When In on Cu's site in chalcopyrite CuInS2 (I-42d) is calculated with r2SCAN with HSE06 band edges (remark: further charges may be stable), the trap level Et − Ev (2+/1+) is 1.14 eV, the trap depth Ec − Et (2+/1+) is 0.05 eV, the trap level Et − Ev (1+/0) is 1.18 eV and the trap depth Ec − Et (1+/0) is 0.01 eV.
We ran HSE06 hybrid DFT on Ge5P6 (C2/m, No. 12) and found that its formation energy is 0.0 eV/atom.
When Gd2AgPtAl8Ge4 (C2/m) is calculated with DFT (PBEsol), the ⟨d⟩ from the Ag site to its 8 NNs is 2.577 Å.
We ran r2SCAN shifted to the HSE06 gap on FrTl5F6 (C2/m, No. 12) and found that its lowest photon energy with direct absorption coefficient α_dir ≥ 1 μm⁻¹ is 4.22 eV, its calculated absorption onset energy minus bandgap is 0.21 eV, its lowest photon energy with direct absorption coefficient α_dir ≥ 10 μm⁻¹ is 4.32 eV, its absorption coefficient at 589 nm from direct transitions is 0.00 per μm and its limiting efficiency of a 0.5-micrometre-thick solar cell based on the direct absorption spectrum is 0.0 %.
We ran r2SCAN meta-GGA on Nb12RuAl3 (Pmmm) and found that its CIE L* is 84, its redness (a*) is 0.00, its color parameter b* is 4 and its chroma C* is 4.
When Ag2Ti2P2S11 (Pnma, No. 62) is calculated with r2SCAN+rVV10, the layer thickness z_max − z_min from atomic coordinates is 11.29 Å, the basal spacing of the crystal is 12.04 Å and the min. interlayer contact length is 3.32 Å.
When free holes in Ba3ZrTi2O9 (P-3m1, No. 164) is calculated with HSE06+SOC, the thermoelectric power (TEP) at 900 K with doping of 1e+18 per cubic centimetre is 845 uV/K, the thermoelectric power (TEP) at 900 K with doping of 1e+19 per cubic centimetre is 647 uV/K, the thermoelectric power (TEP) at 900 K with doping of 1e+20 per cubic centimetre is 449 uV/K and the thermoelectric power (TEP) at 900 K with doping of 1e+21 per cubic centimetre is 251 uV/K.
We ran r2SCAN meta-GGA on ordered Ga0.25Al0.75 (I4/mmm, No. 139) and found that its volume per atom is 16 Å3/atom.